Calculations on Heusler Co2FeSn with OFR2 yield a density ρ of 9.32 g/cc and a density of states at the Fermi level of 0.48 per eV per atom.
Calculations on a two-dimensional (2D) nanosheet of InSiS3 (space group C2/m) (2 layers) with rev-vdW-DF2 yield a cleavage energy E_cl of 0.3 J/m².